[r2SCAN meta-GGA] CaRhIn4 intermetallic (Pmma, No. 51): unit cell volume (12 atoms) = 276.4 Å³